Simulation summary

1. CaZrSi2O7 in C2, F on O's site, site 4c at 0.12 0.79 0.28, in the growth that favours it most: r2SCAN with HSE06 band edges (remark: further charges may be stable) formation energy with Fermi level at valence band top (charge +1) -3.10 eV
2. lithium potassium sulfate in Pna2_1, orthorhombic: a learned potential, harmonic, on a structure that the potential relaxed and DFT didn't lowest optical phonon at Γ (negative if imaginary) by a learned potential 34 cm⁻¹, highest phonon at Γ without the LO shift by a learned potential 1223 cm⁻¹, lowest phonon among the waves that double the cell (negative if imaginary) by a learned potential 36 cm⁻¹, most imaginary phonon (negative, or 0 if there is none) by a learned potential 0 cm⁻¹, top of the phonon spectrum by a learned potential 1250 cm⁻¹, mean phonon frequency by a learned potential 470 cm⁻¹
3. HfTe4 in P4/mcc, tetragonal: r2SCAN+rVV10 states at Fermi level with spin-orbit coupling 0.21 per eV per atom
4. amorphous Al27.8Ba6.8Hf5.6O59.8: r2SCAN+rVV10 (remark: a learned potential made the glass) harmonic heat capacity (500 K) 0.586 J/(g K), harmonic heat capacity (600 K) 0.612 J/(g K)
5. Sc2SiGeO7 in Cm, monoclinic, biaxially strained by -0.75% in the (001) plane: r2SCAN longest distance from Ge to its first shell of neighbours 1.745 Å, strain normal to the (001) plane 0.754 %
6. PdIn3 in Pnma, orthorhombic: r2SCAN volume 21.6 Å³ per atom
7. BeHgZn2S4 in R3m, rhombohedral, +0.75% strain applied along the [1-100] axis: DD-RSH-CAM calculated smallest direct gap 2.465 eV
8. Nb4MnSi3 in I4/mcm, tetragonal: r2SCAN quadrupole coupling size (Mn) 37.8 MHz, highest NQR line (Mn) 11.2 MHz
9. Ca3Ga2N4 in C2/c, monoclinic, v_N defect, 8f site at (0.12, 0.33, 0.02): HSE06 (remark: further charges may be stable) transition level above valence band (+3/+2) 0.20 eV, transition level below conduction band (+3/+2) 2.98 eV, transition level above valence band (+2/+1) 0.51 eV, transition level below conduction band (+2/+1) 2.67 eV, transition level above valence band (+1/-1) 2.55 eV, transition level below conduction band (+1/-1) 0.63 eV
10. MgMn5Cl12 in C2/m: r2SCAN+U+rVV10 shifted to the HSE06 gap refractive index at 589 nm (perpendicular to the ab plane) 1.80, refractive index at 589 nm (along b) 1.84, refractive index at 589 nm (along a) 1.84
11. Ce3Os in Pnma, orthorhombic: r2SCAN electrons per atom (filled shells, Ce 5d) 2.3, band centre from the Fermi level (filled shells, Ce 5d) -1.72 eV, electrons per atom (filled shells, Ce 4f) 1.1, band centre from the Fermi level (filled shells, Ce 4f) -0.53 eV, electrons per atom (filled shells, Os 5d) 6.9, band centre from the Fermi level (filled shells, Os 5d) -2.42 eV
12. RhIr4Al5 in P4/mmm, tetragonal: PET-OMat-S (machine-learned potential) lowest optical phonon at the zone centre (negative if imaginary) 62.02 cm⁻¹